Computed values

PBEsol gives Sc2O2Se in I4/mmm a conventional cell volume (10 atoms) of 144.1 Å³ and a volume per atom of 14.41 Å³.